Computed values

In2HfO5 [P2_1/c, monoclinic] by r2SCAN → unit-cell volume 794.2 Å³, number of formula units Z 8
Be5TiN4 [Pmmn, orthorhombic] by r2SCAN → unit-cell volume 577.6 Å³, number of formula units Z 8, volume per atom 7.220 Å³
Ga2AsBi [R3m] by OFR2 → unit-cell volume (hexagonal axes, 12 atoms) 318.9 Å³
RuRh3 [Pmmm, orthorhombic] by vdW-DF2 → unit-cell volume (Z = 1) 61.40 Å³
AuScS2 [R-3m, rhombohedral] by r2SCANh → unit-cell volume (hexagonal axes) 272.8 Å³, number of atoms in the cell 12
Sc2TiO5 [Cmcm, orthorhombic] by PBEsol → unit-cell volume (32 atoms) 394.9 Å³, volume per atom 12.34 Å³
Ti3Ta6C7Br2 [P3m1, trigonal] by r2SCAN → unit-cell volume 236.3 Å³, number of atoms in the cell 18, volume per atom 13.13 Å³
MgCd5 [P-62m, hexagonal] by PBEsol → unit-cell volume (6 atoms) 123.9 Å³
LaRhNiSnAs [P4/nmm] by PBEsol → unit-cell volume (Z = 2) 188.5 Å³
CaFe2Cl6 [C2/m, monoclinic] by r2SCAN+U+rVV10 → unit-cell volume 425.0 Å³, number of formula units Z 2
Y2MoTe3O12 [Pnma] by HSE06+D3 → unit-cell volume (Z = 4) 981.4 Å³, volume per atom 13.63 Å³
TiGe3O8 [P3m1, trigonal] by WC → unit-cell volume 267.1 Å³, number of atoms in the cell 12